First-principles data

| Compound | Symmetry | Method | Remark | Result |
|---|---|---|---|---|
| S4SnV | P2/m | PBE+D3(BJ) | not the ground state | unit cell volume (6 atoms) 116.8 Å³ |
| antifluorite Mg2Sn | - | vdW-DF2 | - | conventional cell volume (Z = 4) 334.4 Å³ |